ScTiB4 in P6/mmm (temperature: 1600) was studied in PET-MAD corrected by r2SCAN, by classical dynamics, where its average coefficient of linear thermal expansion between 300 K and 1600 K from MD simulations using a DFT-corrected machine-learning potential equals 9.6 ppm/K.